With r²SCAN+rVV10, we obtain for (B<sub>2</sub>O<sub>3</sub>)<sub>0.444</sub>(SiO<sub>2</sub>)<sub>0.387</sub>(Y<sub>2</sub>O<sub>3</sub>)<sub>0.169</sub> glass (remark: a learned potential made the glass) a dens. of 2.972 g/cm³, a Young's modulus E of 68.795 GPa, a ⟨CN_cation⟩ of 4.088, a bond length (mean) of 1.771 Å and a formation energy of -2.928 eV per atom. Calculations on NiPd2Ag (P4/mmm) with r2SCAN yield a crystallographic density D<sub>x</sub> of 10.77 g/cm³, a formation energy with respect to competing phases of 111 meV/atom, a cohesive energy of 3.87 eV per atom and a Fermi-level density of states of 0.54 per eV per atom. Calculations on (TiO<sub>2</sub>)<sub>0.667</sub>(HfO<sub>2</sub>)<sub>0.275</sub>(Al<sub>2</sub>O<sub>3</sub>)<sub>0.058</sub> glass with r²SCAN+rVV10 (remark: a learned potential made the glass) yield a dens. of 5.401 g/cm³, a Young's modulus E of 132 GPa, a ⟨CN_cation⟩ of 5.79, a bond length (mean) of 1.982 Å and a formation energy of -3.39 eV per atom. With r2SCAN, we obtain for MoNi<sub>8</sub> (I4/mmm, #139) a crystallographic density D<sub>x</sub> of 9.55 g/cm³, a formation energy with respect to competing phases of 28 meV/atom, a cohesive energy of 4.76 eV per atom and a Fermi-level density of states of 1.07 per eV per atom. With r²SCAN+rVV10, we obtain for Sr<sub>7</sub>Nb<sub>6</sub>O<sub>21</sub> (R-3, #148) a crystallographic density D<sub>x</sub> of 5.59 g/cm³, a formation energy with respect to competing phases of -2 meV/atom, a cohesive energy of 6.60 eV per atom and a Fermi-level density of states of 0.12 per eV per atom. Calculations on SrB2O4 (P21/c) with r²SCAN+rVV10 yield a crystallographic density D<sub>x</sub> of 4.13 g/cm³, a formation energy with respect to competing phases of -11 meV/atom and a cohesive energy of 6.68 eV per atom. Calculations on Sr<sub>3</sub>As<sub>8</sub>Te<sub>3</sub> (C2/m, #12) with r²SCAN+rVV10 yield a crystallographic density D<sub>x</sub> of 5.20 g/cm³, a formation energy with respect to competing phases of 51 meV/atom, a cohesive energy of 3.53 eV per atom and a Fermi-level density of states of 0.07 per eV per atom. Calculations on Ta<sub>3</sub>C<sub>2</sub>N (P6<sub>3</sub>/mmc, #194) with r2SCAN yield a crystallographic density D<sub>x</sub> of 14.62 g/cm³, a formation energy with respect to competing phases of 19 meV/atom, a cohesive energy of 8.21 eV per atom and a Fermi-level density of states of 0.14 per eV per atom. With r²SCAN+rVV10, we obtain for Hf<sub>0.5</sub>Al<sub>0.24</sub>La<sub>0.17</sub>Sr<sub>0.09</sub>O<sub>1.24</sub>N<sub>0.31</sub> glass (remark: a learned potential made the glass) a dens. of 7.231 g/cm³, a Young's modulus E of 122.396 GPa, a ⟨CN_cation⟩ of 5.824, a bond length (mean) of 2.200 Å and a formation energy of -3.154 eV per atom. Calculations on Li<sub>5</sub>SrMgBi<sub>2</sub>Sb (R3m, #160) with r²SCAN+rVV10 yield a crystallographic density D<sub>x</sub> of 4.95 g/cm³, a formation energy with respect to competing phases of 13 meV/atom and a cohesive energy of 2.72 eV per atom. With r²SCAN+U, we obtain for SrMnWO<sub>6</sub> (P2/c, #13) a crystallographic density D<sub>x</sub> of 5.77 g/cm³ and a formation energy with respect to competing phases of 67 meV/atom. With r2SCAN, we obtain for non-crystalline Co<sub>88</sub>Hf<sub>12</sub> (at.%) (remark: a learned potential made the glass) a dens. of 10.10 g/cm³, an average coordination number of 12.5, a bond length (mean) of 2.578 Å and a formation energy of -0.00517 eV per atom. Calculations on AgCuIn2Te2Se2 (C2) with r²SCAN+rVV10 yield a crystallographic density D<sub>x</sub> of 5.91 g/cm³, a formation energy with respect to competing phases of 26 meV/atom and a cohesive energy of 3.28 eV per atom. Calculations on Ca<sub>2</sub>PtN<sub>2</sub> (I4/mmm, #139) with r²SCAN+rVV10 yield a crystallographic density D<sub>x</sub> of 6.35 g/cm³, a formation energy with respect to competing phases of -19 meV/atom and a cohesive energy of 4.92 eV per atom. Calculations on SrIn<sub>2</sub>Bi<sub>2</sub> (P6<sub>3</sub>/mmc, #194) with r²SCAN+rVV10 yield a crystallographic density D<sub>x</sub> of 6.86 g/cm³, a formation energy with respect to competing phases of -16 meV/atom, a cohesive energy of 2.93 eV per atom and a Fermi-level density of states of 0.03 per eV per atom. With r2SCAN, we obtain for SrNiRhSi<sub>2</sub> (I-4m2, #119) a crystallographic density D<sub>x</sub> of 5.86 g/cm³.